compound, space group, theory, remark, result
YTeSe, "P4/nmm, #129", optB86b-vdW, -, volume of the conventional unit cell 156.1 Å³; number of formula units Z 2; volume per atom 26.01 Å³
HgZn3S2Se2, "Cm, #8", PET-OMat-S (machine-learned potential), -, volume of the conventional unit cell 375.8 Å³; number of formula units Z 2; volume per atom 23.49 Å³
NaLiSrGeS4, I-4, DFT (LDA), -, unit cell volume (16 atoms) 334.3 Å³; volume per atom 20.89 Å³
Ga2InLuO6, "Cm, #8", SevenNet-l3i5 (machine-learned potential), -, cell volume V 249.0 Å³; number of formula units Z 2
Pa2Mn2Li8O11, "P1, #1", r2SCAN+U, -, cell volume V 252.1 Å³; number of formula units Z 1; volume per atom 10.96 Å³
CdSb7As, "P3m1, #156", DFT-PBEsol, -, volume of the conventional unit cell 249.4 Å³; number of formula units Z 1; volume per atom 27.71 Å³
Fe2YLaCSi2, "Cm, #8", HISS, -, unit cell volume (14 atoms) 224.8 Å³
BiCeBr6, "C2/m, #12", r2SCAN+rVV10, -, unit cell volume (16 atoms) 568.8 Å³; volume per atom 35.55 Å³
SnAuMgLi, "F-43m, #216", DFT-PBEsol, -, cell volume (16 atoms) 287.4 Å³
NaBi2S3F, P21/m, PBEsol+D3, -, volume of the conventional unit cell (14 atoms) 303.1 Å³; volume per atom 21.65 Å³
Ba4AuPSeS, Pm, DFT-PBEsol, -, cell volume V 552.1 Å³; number of formula units Z 2; volume per atom 34.51 Å³
PbSnOBr2, Immm, SevenNet-0 (machine-learned potential), -, unit cell volume (Z = 4) 550.0 Å³
Zn2Ag2Ca3P4, "P-3m1, #164", DFT-r2SCAN, -, conventional cell volume 223.0 Å³; number of formula units Z 1
FeCeB4, "Cmmm, #65", DFT-r2SCAN, -, unit-cell volume 241.2 Å³; number of formula units Z 4
SnCd14Se16, "Cm, #8", r2SCAN+rVV10, -, unit-cell volume (62 atoms) 1759 Å³
iron platinum (FePt), "Pm-3m, #221", revTPSS, not the ground state, unit-cell volume (2 atoms) 27.51 Å³
EuBrI, "Pnma, #62", PBE+U, -, unit-cell volume (12 atoms) 406.9 Å³
Cs4Pa3Ge4O17, C2/m, DFT-r2SCAN, -, unit cell volume 1084 Å³; number of formula units Z 2
Ni9Ge2Sb, "P4/mmm, #123", DFT-r2SCAN, -, cell volume V 138.4 Å³; number of formula units Z 1
molybdenum mononitride (MoN), "Pnma, #62", DFT-PBEsol, -, cell volume (16 atoms) 158.2 Å³
TiCaAsBr, "Pmm2, #25", DFT-PBEsol, -, cell volume V (Z = 1) 89.77 Å³
PbNa, "R-3m, #166", optB88-vdW, -, "unit cell volume (hexagonal axes, 6 atoms) 182.6 Å³"
ordered Ga0.5Al0.5Ge0.5Si0.5As, "P3m1, #156", DFT-r2SCAN, -, unit cell volume (6 atoms) 133.9 Å³; volume per atom 22.32 Å³
Na2H2AsI, Pm, MACE-MPA-0 (machine-learned potential), doubtful: it relaxed to a cell whose proportions differ from the given one's by over 8%, volume of the unit cell (6 atoms) 136.6 Å³; volume per atom 22.77 Å³
LiSi2BO6, "C2, #5", DFT-PBE, -, unit cell volume 223.0 Å³; number of formula units Z 2; volume per atom 11.15 Å³
RuCrVTa, "P4mm, #99", MACE-MPA-0 (machine-learned potential), -, conventional cell volume (4 atoms) 56.74 Å³
molybdenum diphosphide (MoP2), "Cmc21, #36", DFT-PBEsol, -, unit cell volume (Z = 4) 172.4 Å³
ordered Cd0.5Zn0.5Se, "Pmc21, #26", DFT-PBEsol, -, unit cell volume 200.4 Å³; number of atoms in the cell 8
RhAlF6, "R-3, #148", r2SCAN+SOC, -, "unit cell volume (hexagonal axes, Z = 3) 266.9 Å³"
CuAu-ordered In0.5Ga0.5Sb, "P-4m2, #115", DFT-r2SCAN, -, volume of the conventional unit cell (4 atoms) 127.8 Å³
Zn7Cu3Ni12RbTe2, "P4/mmm, #123", DFT-r2SCAN, -, unit cell volume 348.8 Å³; number of atoms in the cell 25
Sr2IrAuC, P4/mmm, MACE-MPA-0 (machine-learned potential), -, volume of the conventional unit cell 119.4 Å³; number of atoms in the cell 5; volume per atom 23.87 Å³